Task: estimate the GGA-PBE result for L12 NbZn3 [Pm-3m, cubic].
Answer: unit cell volume 61.04 Å³ and number of atoms in the cell 4